Computed values

MnHfV2O6 in P1, No. 1 was studied in r2SCAN+U, where its bulk modulus B_0 equals 189 GPa. Ru2ZnB2 in Cmmm, No. 65 was studied in r2SCAN meta-GGA, where its second-order elastic constant C11 equals 457 GPa, its second-order elastic constant C12 equals 194 GPa, its second-order elastic constant C13 equals 143 GPa, its second-order elastic constant C22 equals 219 GPa, its second-order elastic constant C23 equals 135 GPa and its second-order elastic constant C33 equals 476 GPa.